DFT results

At the r²SCAN level, Zn(NO3)2 (R-3) shows a phonon contribution to the Helmholtz free energy (T = 50 K) of 104 meV/atom, a phonon contribution to the Helmholtz free energy (T = 100 K) of 102 meV/atom, a phonon contribution to the Helmholtz free energy (T = 200 K) of 92 meV/atom, a phonon contribution to the Helmholtz free energy (T = 298 K) of 76 meV/atom, a phonon contribution to the Helmholtz free energy (T = 600 K) of -3 meV/atom and a phonon contribution to the Helmholtz free energy (T = 1000 K) of -157 meV/atom.
According to r2SCAN+rVV10, AgCSO3F3 (R-3) has a phonon contribution to the Helmholtz free energy (T = 50 K) of 87 meV/atom, a phonon contribution to the Helmholtz free energy (T = 100 K) of 82 meV/atom, a phonon contribution to the Helmholtz free energy (T = 200 K) of 67 meV/atom, a phonon contribution to the Helmholtz free energy (T = 298 K) of 44 meV/atom, a phonon contribution to the Helmholtz free energy (T = 600 K) of -57 meV/atom and a phonon contribution to the Helmholtz free energy (T = 1000 K) of -242 meV/atom.